r²SCAN predicts that NiTbSiH2 (space group P6_3/mmc) has a unit cell volume of 111.8 Å³ and a number of atoms in the cell of 10.
PBEsol gives TiO2 (space group P6222) a unit cell volume (Z = 3) of 177.6 Å³.
SevenNet-l3i5 (machine-learned potential) gives InZnGe (space group P-1) (remark: doubtful: it relaxed to a cell whose proportions differ from the given one's by over 8%) a unit cell volume (Z = 2) of 126.8 Å³ and a volume per atom of 21.13 Å³.
PBE predicts that Pd (space group Fm-3m) has a unit cell volume of 61.93 Å³, a number of atoms in the cell of 4 and a volume per atom of 15.48 Å³.
PBE gives ZrHfPb2O6 (space group Fm-3m) a unit cell volume of 582.7 Å³ and a number of formula units Z of 4.
rev-vdW-DF2 predicts that PdGeS4 (space group P2/m) has a unit cell volume of 113.0 Å³, a number of atoms in the cell of 6 and a volume per atom of 18.84 Å³.
PBEsol predicts that orthorhombic NiTiSi has a unit cell volume (12 atoms) of 153.6 Å³ and a volume per atom of 12.80 Å³.
r²SCAN predicts that Cu3HoCl6 (space group R3) has a unit cell volume (hexagonal axes) of 720.9 Å³, a number of formula units Z of 3 and a volume per atom of 24.03 Å³.
PBEsol predicts that Sn2LaKO6 (space group P4/mmm) has a unit cell volume of 133.7 Å³ and a number of formula units Z of 1.
SevenNet-l3i5 (machine-learned potential) gives Hf2N2O (space group I4/mmm) a unit cell volume (Z = 2) of 174.5 Å³.
PET-MAD-S 1.6 (machine-learned potential) gives Zn3BeTeS3 (space group R3m) a unit cell volume (hexagonal axes, Z = 3) of 485.5 Å³.
r²SCAN predicts that Ni4EuLaP4 (space group P4/mmm) has a unit cell volume of 153.2 Å³ and a number of formula units Z of 1.
r²SCAN gives Pt3Nb (space group Fmmm) a unit cell volume (Z = 4) of 250.2 Å³.
PET-OMat-S (machine-learned potential) gives Al2GaN2Sb (space group P3m1) a unit cell volume (6 atoms) of 96.37 Å³.
PET-OMat-S (machine-learned potential) gives Au2Sb (space group P4/nmm) a unit cell volume (Z = 2) of 127.7 Å³.
rigid-ion Morse (force field) gives Al2Sc2ZnMgO8 (space group Imm2) a unit cell volume of 300.0 Å³ and a number of formula units Z of 2.
PBEsol gives Pd2ScSb (space group P6_3/mmc) a unit cell volume of 145.5 Å³, a number of formula units Z of 2 and a volume per atom of 18.19 Å³.
PBE gives TaAlO4 (space group C2/m) a unit cell volume (Z = 4) of 290.2 Å³.
PBEsol predicts that Bi4ScMg2Ba2 (space group C2/m) has a unit cell volume (Z = 2) of 568.5 Å³.
r²SCAN predicts that GaHf4Si (space group I422) has a unit cell volume (Z = 2) of 228.9 Å³.
PBEsol gives beta′-AlTiNi2 a unit cell volume of 197.8 Å³ and a number of atoms in the cell of 16.
PBEsol gives Pb2NaLiCl6 (space group R3) a unit cell volume (hexagonal axes) of 783.5 Å³, a number of formula units Z of 3 and a volume per atom of 26.12 Å³.
PET-OMat-S (machine-learned potential) predicts that AlCuCo (space group F-43m) has a unit cell volume of 168.8 Å³, a number of atoms in the cell of 12 and a volume per atom of 14.07 Å³.
PET-OMat-S (machine-learned potential) predicts that Ir4Co4RhTi3 (space group P2/m) has a unit cell volume (12 atoms) of 158.5 Å³.